KRhSe<sub>2</sub> (R3m)
functional: PBEsol+DMFT
maximum long-time d-shell magnetic moment in the paramagnetic phase: 0.000 Bohr magnetons
max. instantaneous d moment: 1.168 Bohr magnetons

Cu2BiO4 (C2/c), Se substituting for Bi, 1 in 4
functional: PBEsol+DMFT
maximum long-time d-shell magnetic moment in the paramagnetic phase: 0.831 Bohr magnetons
max. instantaneous d moment: 0.949 Bohr magnetons

Fe<sub>2</sub>Si (P-62m), at 3 GPa
functional: PBEsol+DMFT
maximum long-time d-shell magnetic moment in the paramagnetic phase: 1.077 Bohr magnetons
max. instantaneous d moment: 1.982 Bohr magnetons
quasiparticle mass enhancement: 2.244

Ta<sub>2</sub>RhAuCo<sub>2</sub>Cd<sub>2</sub> (P-4m2), under biaxial strain of +1% in the (110) plane
functional: PBEsol+DMFT
maximum long-time d-shell magnetic moment in the paramagnetic phase: 0.790 Bohr magnetons
max. instantaneous d moment: 1.546 Bohr magnetons
quasiparticle mass enhancement: 1.875

CoAu<sub>2</sub>CuSn<sub>4</sub> (P3m1)
functional: PBEsol+DMFT
maximum long-time d-shell magnetic moment in the paramagnetic phase: 0.208 Bohr magnetons
max. instantaneous d moment: 1.391 Bohr magnetons
quasiparticle mass enhancement: 1.210

Nb<sub>3</sub>TaRu<sub>4</sub> (P4/mmm)
functional: PBEsol+DMFT
maximum long-time d-shell magnetic moment in the paramagnetic phase: 0.132 Bohr magnetons
max. instantaneous d moment: 1.736 Bohr magnetons
quasiparticle mass enhancement: 1.149

MnFe6Co (I4/mmm), neutral Co vacancy, 32-atom cell
functional: PBEsol+DMFT
maximum long-time d-shell magnetic moment in the paramagnetic phase: 2.965 Bohr magnetons
max. instantaneous d moment: 3.303 Bohr magnetons

Pd<sub>4</sub>S (P-42<sub>1</sub>c), +3.6% axial strain in the [100] direction
functional: PBEsol+DMFT
maximum long-time d-shell magnetic moment in the paramagnetic phase: 0.033 Bohr magnetons
max. instantaneous d moment: 0.716 Bohr magnetons
quasiparticle mass enhancement: 1.095

CoNi<sub>5</sub> (C2/m)
functional: PBEsol+DMFT
maximum long-time d-shell magnetic moment in the paramagnetic phase: 1.291 Bohr magnetons
max. instantaneous d moment: 1.756 Bohr magnetons
quasiparticle mass enhancement: 2.525

TaNbSe (P4/nmm)
functional: PBEsol+DMFT
maximum long-time d-shell magnetic moment in the paramagnetic phase: 0.090 Bohr magnetons
max. instantaneous d moment: 1.720 Bohr magnetons
quasiparticle mass enhancement: 1.075

B2 FeAl, under biaxial strain of +1.6% in the (111) plane
functional: PBEsol+DMFT
maximum long-time d-shell magnetic moment in the paramagnetic phase: 0.621 Bohr magnetons
max. instantaneous d moment: 1.750 Bohr magnetons
quasiparticle mass enhancement: 1.760

OsCoSn<sub>4</sub> (I422)
functional: PBEsol+DMFT
maximum long-time d-shell magnetic moment in the paramagnetic phase: 0.286 Bohr magnetons
max. instantaneous d moment: 1.401 Bohr magnetons
quasiparticle mass enhancement: 1.261

Ba<sub>2</sub>CoPtN (P4/mmm)
functional: PBEsol+DMFT
remark: not the ground state
maximum long-time d-shell magnetic moment in the paramagnetic phase: 1.663 Bohr magnetons
max. instantaneous d moment: 1.998 Bohr magnetons

Co<sub>2</sub>Pt<sub>2</sub>Ni<sub>7</sub> (C2/m)
functional: PBEsol+DMFT
maximum long-time d-shell magnetic moment in the paramagnetic phase: 1.265 Bohr magnetons
max. instantaneous d moment: 1.760 Bohr magnetons
quasiparticle mass enhancement: 2.505

α-Sr<sub>2</sub>CrO<sub>4</sub>
functional: PBEsol+DMFT
maximum long-time d-shell magnetic moment in the paramagnetic phase: 1.805 Bohr magnetons
max. instantaneous d moment: 2.303 Bohr magnetons
quasiparticle mass enhancement: 3.498

Ti3S3Se2Te (R3), at 0.5 GPa
functional: PBEsol+DMFT
maximum long-time d-shell magnetic moment in the paramagnetic phase: 0.056 Bohr magnetons
max. instantaneous d moment: 1.477 Bohr magnetons
quasiparticle mass enhancement: 1.114

CrMn<sub>2</sub>Pd (Fm-3m)
functional: PBEsol+DMFT
maximum long-time d-shell magnetic moment in the paramagnetic phase: 4.281 Bohr magnetons
max. instantaneous d moment: 4.378 Bohr magnetons

La2ZrTiSiGe (P2221), 1 + 1 superlattice
functional: PBEsol+DMFT
maximum long-time d-shell magnetic moment in the paramagnetic phase: 0.418 Bohr magnetons
max. instantaneous d moment: 1.669 Bohr magnetons
quasiparticle mass enhancement: 1.129

Zr<sub>3</sub>PtNi<sub>2</sub>Zn<sub>3</sub> (P-62m)
functional: PBEsol+DMFT
maximum long-time d-shell magnetic moment in the paramagnetic phase: 0.048 Bohr magnetons
max. instantaneous d moment: 1.026 Bohr magnetons
quasiparticle mass enhancement: 1.050

Hf<sub>2</sub>VS<sub>2</sub>Se<sub>4</sub> (Cm), same cell size and shape as Hf<sub>2</sub>TaS<sub>2</sub>Se<sub>4</sub>
functional: PBEsol+DMFT
maximum long-time d-shell magnetic moment in the paramagnetic phase: 1.179 Bohr magnetons
max. instantaneous d moment: 2.011 Bohr magnetons
quasiparticle mass enhancement: 1.957

MnFe<sub>4</sub>Co<sub>4</sub>Ni (P4mm)
functional: PBEsol+DMFT
maximum long-time d-shell magnetic moment in the paramagnetic phase: 1.757 Bohr magnetons
max. instantaneous d moment: 2.395 Bohr magnetons

Co<sub>3</sub>Au<sub>3</sub>Ag<sub>2</sub> (Pm)
functional: PBEsol+DMFT
maximum long-time d-shell magnetic moment in the paramagnetic phase: 1.734 Bohr magnetons
max. instantaneous d moment: 1.903 Bohr magnetons

Mn15FeAl16 (Fm-3m)
functional: PBEsol+DMFT
maximum long-time d-shell magnetic moment in the paramagnetic phase: 2.380 Bohr magnetons
max. instantaneous d moment: 2.816 Bohr magnetons

L12 Ni<sub>3</sub>Fe (Pm-3m), under biaxial strain of +1.5% in the (111) plane
functional: PBEsol+DMFT
maximum long-time d-shell magnetic moment in the paramagnetic phase: 2.597 Bohr magnetons
max. instantaneous d moment: 2.797 Bohr magnetons

Pt2Ni3 (R-3m), Au substituting for Pt, 25% Au
functional: PBEsol+DMFT
maximum long-time d-shell magnetic moment in the paramagnetic phase: 0.490 Bohr magnetons
max. instantaneous d moment: 1.056 Bohr magnetons

Heusler MnCo<sub>2</sub>Si (Fm-3m), Ge substitutional on Co, on 1 of 16 sublattice sites
functional: PBEsol+DMFT
maximum long-time d-shell magnetic moment in the paramagnetic phase: 3.305 Bohr magnetons
max. instantaneous d moment: 3.504 Bohr magnetons

Cd<sub>2</sub>FeHgTe<sub>4</sub> (Pmm2)
functional: PBEsol+DMFT
maximum long-time d-shell magnetic moment in the paramagnetic phase: 3.844 Bohr magnetons
max. instantaneous d moment: 3.872 Bohr magnetons

Pd<sub>4</sub>Ni, (001) slab, ≈9-Å-thick layer, film plane {100} in the underlying cubic frame, outermost Pd exchanged for Au
functional: PBEsol+DMFT
maximum long-time d-shell magnetic moment in the paramagnetic phase: 0.781 Bohr magnetons
max. instantaneous d moment: 1.045 Bohr magnetons

TiV<sub>3</sub>Co<sub>8</sub> (P-4m2)
functional: PBEsol+DMFT
maximum long-time d-shell magnetic moment in the paramagnetic phase: 0.728 Bohr magnetons
max. instantaneous d moment: 2.077 Bohr magnetons
quasiparticle mass enhancement: 1.616

KH2MnPO5 (Pmn21), (100) surface, 8.5 Å film
functional: PBEsol+DMFT
remark: not the ground state
maximum long-time d-shell magnetic moment in the paramagnetic phase: 4.863 Bohr magnetons
max. instantaneous d moment: 4.876 Bohr magnetons

TaMnNi<sub>6</sub> (P4/mmm)
functional: PBEsol+DMFT
maximum long-time d-shell magnetic moment in the paramagnetic phase: 3.631 Bohr magnetons
max. instantaneous d moment: 3.768 Bohr magnetons

Hf<sub>3</sub>TiC<sub>4</sub> (I4/mmm)
functional: PBEsol+DMFT
maximum long-time d-shell magnetic moment in the paramagnetic phase: 0.000 Bohr magnetons
max. instantaneous d moment: 1.476 Bohr magnetons
quasiparticle mass enhancement: 1.014